Simulation summary

* Au2Be (I4/mmm): r²SCAN hull distance 0.0 meV atom⁻¹, E_coh 3.67 eV per atom, DOS at the Fermi level 0.23 per eV per atom, bare electronic specific heat coefficient γ 1.65 mJ/(mol K²), ρ 15.55 g/cm3, heat of formation with spin-orbit effects included -0.136 eV per atom
* Sn3Sb (No. 21): r²SCAN+rVV10 hull distance 83 meV atom⁻¹, E_coh 3.22 eV per atom, DOS at the Fermi level 0.52 per eV per atom, bare electronic specific heat coefficient γ 4.88 mJ/(mol K²), ρ 7.20 g/cm3, heat of formation with spin-orbit effects included 0.078 eV per atom
* SrCu3Al2 (Cmcm): r²SCAN hull distance 29 meV atom⁻¹, E_coh 3.72 eV per atom, DOS at the Fermi level 0.41 per eV per atom, bare electronic specific heat coefficient γ 5.88 mJ/(mol K²), ρ 5.14 g/cm3
* HfCrCo (No. 74): r²SCAN hull distance 169 meV atom⁻¹, E_coh 4.96 eV per atom, DOS at the Fermi level 0.69 per eV per atom, bare electronic specific heat coefficient γ 4.89 mJ/(mol K²), ρ 11.1 g/cm3, heat of formation with spin-orbit effects included -0.111 eV per atom
* Y5Rh2Ag (No. 140): r²SCAN hull distance 5 meV atom⁻¹, E_coh 4.87 eV per atom, DOS at the Fermi level 0.65 per eV per atom, bare electronic specific heat coefficient γ 12.16 mJ/(mol K²), ρ 6.33 g/cm3
* CrHfTe4 (P2/m): r²SCAN+rVV10 hull distance 31 meV atom⁻¹, E_coh 4.06 eV per atom, DOS at the Fermi level 0.36 per eV per atom, bare electronic specific heat coefficient γ 5.04 mJ/(mol K²), ρ 7.20 g/cm3, heat of formation with spin-orbit effects included -0.658 eV per atom
* Nb4ZnGeC2 (No. 187): r²SCAN hull distance 83 meV atom⁻¹, E_coh 6.29 eV per atom, DOS at the Fermi level 0.44 per eV per atom, bare electronic specific heat coefficient γ 8.32 mJ/(mol K²), ρ 7.66 g/cm3
* Ta2Rh2In (No. 139): r²SCAN hull distance 0.0 meV atom⁻¹, E_coh 6.32 eV per atom, DOS at the Fermi level 0.71 per eV per atom, bare electronic specific heat coefficient γ 8.40 mJ/(mol K²), ρ 13.44 g/cm3, heat of formation with spin-orbit effects included -0.486 eV per atom
* SrAgGaAl2 (No. 44): r²SCAN hull distance 34 meV atom⁻¹, E_coh 3.28 eV per atom, DOS at the Fermi level 0.34 per eV per atom, bare electronic specific heat coefficient γ 4.00 mJ/(mol K²), ρ 4.92 g/cm3
* Sc12Co5Al (No. 71): r²SCAN hull distance 17 meV atom⁻¹, E_coh 4.41 eV per atom, DOS at the Fermi level 0.74 per eV per atom, bare electronic specific heat coefficient γ 31.3 mJ/(mol K²), ρ 4.14 g/cm3
* Ca3Pd4Sb2 (No. 12): r²SCAN hull distance 59 meV atom⁻¹, E_coh 3.94 eV per atom, DOS at the Fermi level 0.22 per eV per atom, bare electronic specific heat coefficient γ 4.59 mJ/(mol K²), ρ 6.44 g/cm3, heat of formation with spin-orbit effects included -0.850 eV per atom
* Sr4Mg3Ag2 (C2/m): r²SCAN hull distance 53 meV atom⁻¹, E_coh 2.14 eV per atom, DOS at the Fermi level 0.71 per eV per atom, bare electronic specific heat coefficient γ 15.12 mJ/(mol K²), ρ 3.51 g/cm3
* CuHfZrS4 (No. 74): r²SCAN hull distance 15 meV atom⁻¹, E_coh 5.50 eV per atom, DOS at the Fermi level 0.38 per eV per atom, bare electronic specific heat coefficient γ 6.23 mJ/(mol K²), ρ 5.51 g/cm3, heat of formation with spin-orbit effects included -1.529 eV per atom
* V2AuC (R-3m): r²SCAN hull distance 17 meV atom⁻¹, E_coh 5.53 eV per atom, DOS at the Fermi level 0.55 per eV per atom, bare electronic specific heat coefficient γ 5.16 mJ/(mol K²), ρ 10.4 g/cm3, heat of formation with spin-orbit effects included -0.448 eV per atom
* La6Ga2NF (No. 225): r²SCAN+rVV10 hull distance 56 meV atom⁻¹, E_coh 4.92 eV per atom, DOS at the Fermi level 0.58 per eV per atom, bare electronic specific heat coefficient γ 13.7 mJ/(mol K²), ρ 6.57 g/cm3
* La2PtCu3 (No. 25): r²SCAN hull distance 29 meV atom⁻¹, E_coh 4.71 eV per atom, DOS at the Fermi level 0.72 per eV per atom, bare electronic specific heat coefficient γ 10.14 mJ/(mol K²), ρ 8.68 g/cm3, heat of formation with spin-orbit effects included -0.496 eV per atom
* V6FePt (Amm2): r²SCAN hull distance 81 meV atom⁻¹, E_coh 5.03 eV per atom, DOS at the Fermi level 0.72 per eV per atom, bare electronic specific heat coefficient γ 13.68 mJ/(mol K²), ρ 8.70 g/cm3, heat of formation with spin-orbit effects included -0.233 eV per atom
* MoFeAs2 (No. 26): r²SCAN hull distance 70 meV atom⁻¹, E_coh 4.15 eV per atom, DOS at the Fermi level 0.52 per eV per atom, bare electronic specific heat coefficient γ 4.88 mJ/(mol K²), ρ 8.14 g/cm3
* Tl3USb2Se6 (C2/m): r²SCAN+rVV10 hull distance 33 meV atom⁻¹, E_coh 3.56 eV per atom, DOS at the Fermi level 0.20 per eV per atom, bare electronic specific heat coefficient γ 5.6 mJ/(mol K²), ρ 7.48 g/cm3, heat of formation with spin-orbit effects included -0.609 eV per atom
* Pa8TiS17 (No. 12): r²SCAN hull distance 0.0 meV atom⁻¹, E_coh 5.99 eV per atom, DOS at the Fermi level 0.33 per eV per atom, bare electronic specific heat coefficient γ 20.0 mJ/(mol K²), ρ 6.94 g/cm3, heat of formation with spin-orbit effects included -1.915 eV per atom
* La3ZnSn2 (Pnma): r²SCAN hull distance 34 meV atom⁻¹, E_coh 4.07 eV per atom, DOS at the Fermi level 0.38 per eV per atom, bare electronic specific heat coefficient γ 5.46 mJ/(mol K²), ρ 6.42 g/cm3, heat of formation with spin-orbit effects included -0.778 eV per atom
* RuIr2 (No. 71): r²SCAN hull distance 7 meV atom⁻¹, E_coh 6.89 eV per atom, DOS at the Fermi level 0.88 per eV per atom, bare electronic specific heat coefficient γ 6.21 mJ/(mol K²), ρ 19.25 g/cm3, heat of formation with spin-orbit effects included -0.047 eV per atom
* Zn4In (No. 63): r²SCAN hull distance 69 meV atom⁻¹, E_coh 1.59 eV per atom, DOS at the Fermi level 0.32 per eV per atom, bare electronic specific heat coefficient γ 3.75 mJ/(mol K²), ρ 7.43 g/cm3
* Hf8In (I4/mmm): r²SCAN hull distance 19 meV atom⁻¹, E_coh 5.99 eV per atom, DOS at the Fermi level 0.84 per eV per atom, bare electronic specific heat coefficient γ 17.82 mJ/(mol K²), ρ 12.84 g/cm3, heat of formation with spin-orbit effects included -0.064 eV per atom